Simulation summary

When Zn3Mg3S2Te3Se (space group #8) is calculated with GGA-PBEsol, the direction-averaged optical dielectric constant is 6.411 and the direction-averaged n(0) is 2.532.